Simulation summary

* S1 Se3 Te1 Zn5 (space group Cm): LDA volume of the unit cell 443.4 Å³, number of formula units Z 2, volume per atom 22.17 Å³